First-principles data

| crystal | space group | case | theory | remark | result |
|---|---|---|---|---|---|
| wurtzite GaN | P63mc | Sc on Ga's site next to Sn on Ga's site | DFT-HSE06 | - | total magnetisation (charge state +1) 0 μ_B |
| monoclinic O2Zr | - | fluorine–gallium defect pair (F_{O}–Ga_{Zr}) | DFT-HSE06 | - | total magnetisation (charge state +1) 1 μ_B; total magnetisation (charge state 0) 0 μ_B; total magnetisation (charge state -2) 0 μ_B |
| zinc-blende GeSi | - | phosphorus-for-germanium substitution (P_{Ge}), an ordered alloy | DFT-HSE06 | - | total magnetisation (charge state +1) 0 μ_B |
| HfO4Zr | Pc, No. 7 | carbon–lanthanum defect pair (C_{O}–La_{Zr}), an ordered alloy | DFT-HSE06 | - | total magnetisation (charge state +1) 0 μ_B; total magnetisation (charge state 0) 1 μ_B; total magnetisation (charge state -1) 0 μ_B; total magnetisation (charge state -3) 0 μ_B |
| cubic O3Y2 | Ia-3, No. 206 | germanium–vacancy defect pair (Ge_{Y}–V_{Y}) | DFT-HSE06 | - | total magnetisation (charge state -2) 0 μ_B |
| β-Ga2O3 | - | carbon–titanium defect pair (C_{O}–Ti_{Ga}) | DFT-HSE06 | - | total magnetisation (charge state +3) 0 μ_B; total magnetisation (charge state +1) 0 μ_B; total magnetisation (charge state -1) 0 μ_B |
| zinc-blende AsGa | F-43m, No. 216 | gallium–sulfur defect pair (Ga_{As}–S_{As}) | DFT-HSE06 | - | total magnetisation (charge state 0) 1 μ_B; total magnetisation (charge state -1) 0 μ_B |
| monoclinic HfO2 | - | barium–lanthanum defect pair (Ba_{Hf}–La_{Hf}) | DFT-HSE06 | - | total magnetisation (charge state -3) 0 μ_B |
| low quartz (O2Si) | - | carbon–potassium defect pair (C_{Si}–K_{i}) | DFT-HSE06 | - | total magnetisation (charge state +2) 1 μ_B; total magnetisation (charge state +1) 0 μ_B; total magnetisation (charge state 0) 1 μ_B |
| α-Al2O3 | - | yttrium–vacancy defect pair (Y_{Al}–V_{O}) | DFT-HSE06 | - | total magnetisation (charge state +2) 0 μ_B; total magnetisation (charge state +1) 1 μ_B; total magnetisation (charge state 0) 0 μ_B; total magnetisation (charge state -1) 1 μ_B |
| rutile O2Sn | - | oxygen–tin divacancy (V_{O}–V_{Sn}) | DFT-HSE06 | v_O–v_Sn(+2) can rearrange into a lower defect; the host may rearrange around v_O–v_Sn(+2); a lower state of v_O–v_Sn(+2) may be missing; v_O–v_Sn can rearrange into a lower defect | total magnetisation (charge state +2) 2 μ_B |
| diamond cubic Si | Fd-3m | Al on Si's site next to interstitial Co | DFT-HSE06 | - | total magnetisation (charge state 0) 2 μ_B |